Simulation summary

When P4/nmm PbBrF(001) on I-42d AgInTe2(001) is calculated with r2SCAN+rVV10, the work of separation W_sep is 0.112 J m-2, the smallest cross-interface atomic separation is 3.67 Å and the interface dipole barrier is -0.0472 eV.
We ran r2SCAN+rVV10 on Fm-3m SrSe(100) on I4/mcm SrS2(112), fit 2 and found that its work of separation W_sep is 0.627 J m-2, its smallest cross-interface atomic separation is 2.89 Å and its interface dipole barrier is -0.0727 eV.
When FePt (001) on cubic GeTe (100) is calculated with r2SCAN+rVV10 (remark: this method failed a lab check: work of separation), the work of separation W_sep is 2.34 J m-2.
We ran r2SCAN+rVV10 on Rh (110) on tetragonal MoO2 (101), lattice match 3 and found that its work of separation W_sep is 3.18 J m-2 and its smallest cross-interface atomic separation is 1.96 Å.
When Fe (110)/B-type pentoxide-type Ta2O5 (110) is calculated with r2SCAN+rVV10 (remark: this method failed a lab check: a work of adhesion's change between two substrates), the work of separation W_sep is 1.56 J m-2, the min(W_sep, 2γ_metal) is 1.56 J m-2 and the angle of contact is 117 deg.
When LaP (100) on InP (110), lattice match 2 is calculated with r2SCAN+rVV10, the work of separation W_sep is 0.682 J m-2, the smallest cross-interface atomic separation is 2.22 Å and the interface dipole barrier is -0.555 eV.
When Fm-3m RbF(100) on Pmc21 AlInN2(100) [wurtzite (11-20)] is calculated with r2SCAN+rVV10, the work of separation W_sep is 1.09 J m-2, the smallest cross-interface atomic separation is 1.90 Å and the interface dipole barrier is -5.84 eV.
We ran r2SCAN+rVV10 on Pa-3 RuS2(100) on Pm-3m PbTiO3(100) and found that its work of separation W_sep is 1.01 J m-2, its smallest cross-interface atomic separation is 2.56 Å and its interface dipole barrier is -0.447 eV.
We ran r2SCAN+rVV10 on monoclinic ZrO2 (110) on In2Si2O7 (110) and found that its work of separation W_sep is 1.58 J m-2, its smallest cross-interface atomic separation is 2.10 Å and its interface dipole barrier is -1.04 eV.
We ran r2SCAN+rVV10 on F-43m ErNiSb(100) on P4/nmm CaHBr(001) and found that its work of separation W_sep is 0.48 J m-2, its smallest cross-interface atomic separation is 2.42 Å and its interface dipole barrier is 0.54 eV.
We ran r2SCAN+rVV10 on LaS (100) on CdSnP2 (100) (remark: this method failed a lab check: work of separation) and found that its work of separation W_sep is 1.24 J m-2.
We ran r2SCAN+rVV10 on TiSi2 (010) [Cmcm] on CuS2 (100) and found that its work of separation W_sep is 2.25 J m-2, its smallest cross-interface atomic separation is 2.33 Å and its contact potential is -1.63 eV.
We ran r2SCAN+rVV10 on Im-3m Ta(110) on I4/mmm ZrAl3(001) and found that its work of separation W_sep is 4.07 J m-2, its smallest cross-interface atomic separation is 2.67 Å and its contact potential is 0.64 eV.
We ran r2SCAN+rVV10 on CrB (111) on NaTmS2 (0001) (remark: this method failed a lab check: work of separation) and found that its work of separation W_sep is 0.46 J m-2.
We ran r2SCAN+rVV10 on cubic BN (110) on Rh2O3 (100), lattice match 2 and found that its work of separation W_sep is 1.58 J m-2, its smallest cross-interface atomic separation is 1.43 Å and its interface dipole barrier is 1.28 eV.
We ran r2SCAN+rVV10 on VN (100) on Ta2B (001) and found that its work of separation W_sep is 4.17 J m-2, its smallest cross-interface atomic separation is 2.10 Å and its contact potential is -1.23 eV.